Computed values

Within r²SCAN with the coupling to phonons, Nb3VB8 [No. 191] (spin-orbit: if heavy) is found to have a Sommerfeld constant from r2SCAN with any spin-orbit coupling correction included of 17.75 mJ/(mol K²).
Within r²SCAN with the coupling to phonons, Ti4SiAs3 [No. 187] (spin-orbit: if heavy) is found to have a Sommerfeld constant from r2SCAN with any spin-orbit coupling correction included of 14.04 mJ/(mol K²).
Within r²SCAN with the coupling to phonons, ScBeB2 [No. 164] (spin-orbit: if heavy) is found to have a Sommerfeld constant from r2SCAN with any spin-orbit coupling correction included of 4.56 mJ/(mol K²).
Zr3ON [C2/m] (spin-orbit: if heavy) was studied in r²SCAN with the coupling to phonons, where its Sommerfeld constant from r2SCAN with any spin-orbit coupling correction included equals 8.81 mJ/(mol K²).